First-principles data

Calculations on PrNd3 [I4/mmm, tetragonal] with r2SCAN meta-GGA yield a crystallographic density D_x of 6.65 g/cm3, an energy relative to the most stable decomposition products of 21 meV atom⁻¹ and a DOS at the Fermi level of 1.33 per eV per atom.

Calculations on Cs2ZrBr5I [I4mm, tetragonal] with G0W0+BSE yield a binding energy E_b of the lowest-energy direct exciton of 1.439 eV, an energy of the first bright exciton of 3.299 eV and a BSE refractive index at 589 nm of 1.904.

Calculations on ZnGeAs2 [R3m, rhombohedral] with r2SCAN meta-GGA yield an imaginary dielectric function ε_2 (interband only) at 3 eV of 9.7 and an imaginary dielectric function ε_2 (interband only) at 5 eV of 17.

With DFT (PBEsol), we obtain for NaZnSeH [R-3m, rhombohedral] (+1.5% (11-20) biaxial strain) a theoretical bandgap of 2.0 eV.

With r2SCAN+rVV10, we obtain for ReTcS4 [P-1] an intralayer electron effective mass of 0.93 mₑ, a DOS effective mass m_d* of the conduction band of 1.9 mₑ, an effective density of states for electrons at T = 300 K of 6.5e+19 cm⁻³, an energy distance from the lowest conduction band to the next of 0.45 eV, a hole effective mass m_p* of 1.2 mₑ and a hole effective mass parallel to the layers of 1.4 mₑ.

Calculations on PdSb2S4 [P2_1/c, monoclinic] with r2SCAN + spin-orbit coupling (remark: The undoped crystal's own electrons and holes change the coefficient by 10 μV/K or more up to 10¹⁹ per cm³ at 900 K, and the second set's often at heavier doping and lower temperature too. Those values hang on the gap, and on giving electrons and holes the same relaxation time. r2SCAN usually makes a gap too narrow. HSE06 gives these bands a gap of 1.40 eV) yield an intrinsic Seebeck coefficient at 600 K with DOS scattering of 610 uV/K and an intrinsic Seebeck coefficient at 900 K with DOS scattering of 417 uV/K.

With r2SCAN shifted to the HSE06 gap, we obtain for CsBaB3O6 [P321, trigonal] a photon energy at which the direct absorption coefficient reaches 1 μm⁻¹ of 6.89 eV, a theoretical offset of the absorption onset above the band gap of 1.23 eV, a photon energy at which the direct absorption coefficient reaches 10 μm⁻¹ of 8.03 eV, an α_dir(589 nm) of 0.00 per μm and an ideal solar cell efficiency for a 0.5 μm thick absorber with direct absorption only of 0.0 %.

With r2SCAN + spin-orbit coupling, we obtain for ordered PtSe0.5S0.5 [P-4m2, tetragonal] (remark: The undoped crystal's own electrons and holes change the coefficient by 10 μV/K or more up to 10¹⁹ per cm³ at 600 K and up to 10²⁰ at 900 K, and the second set's often at heavier doping and lower temperature too. Those values hang on the gap, and on giving electrons and holes the same relaxation time. r2SCAN usually makes a gap too narrow. HSE06 gives these bands a gap of 1.38 eV) a thermopower S (undoped, T = 300 K) of 90 uV/K, a thermopower S (undoped, T = 600 K) of 26 uV/K and a thermopower S (undoped, T = 900 K) of -4 uV/K.

Calculations on BaMgS2O8 [P-3m1, trigonal] with HSE06+BSE yield a binding energy E_b of the lowest-energy direct exciton of 1.122 eV and a BSE refractive index at 589 nm of 1.653.

Calculations on ordered Mg0.5Zn0.25Cd0.25S [I-4, tetragonal] with DFT (PBEsol) yield a hole conductivity effective mass (directional harmonic mean) of 0.510 mₑ, a VRH shear modulus G of 20.78 GPa, a Hill-averaged Young's modulus of 56.17 GPa, a single-crystal elastic constant C11 of 78.63 GPa and a single-crystal elastic constant C12 of 54.68 GPa.

Calculations on a vanadium interstitial in V2Te2O9 [P2_1/c, monoclinic] (at the chemical potential limit most favorable to the defect) with r2SCAN with HSE06 band edges (remark: further charges may be stable) yield an energy of formation for net charge +5 with the electron chemical potential at the VBM of -7.50 eV, an energy of formation for net charge +4 with the electron chemical potential at the VBM of -6.00 eV, an energy of formation for net charge +3 with the electron chemical potential at the VBM of -4.10 eV, an energy of formation for net charge +2 with the electron chemical potential at the VBM of -2.28 eV and an energy of formation for net charge +1 with the electron chemical potential at the VBM of -0.04 eV.

Calculations on NbMoNi6 [Pmm2] with r2SCAN meta-GGA yield an ω_p of 3.20 eV, a root mean square (RMS) electron velocity on the Fermi surface of 2.63 ×10⁵ m/s, a ρ_0λ product of 14.2 ×10⁻¹⁶ Ω m², a smallest principal plasma frequency of 2.16 eV, a maximum plasma energy ħω_p of 4.36 eV and a ρλ along the most favorable axis of 7.75 ×10⁻¹⁶ Ω m².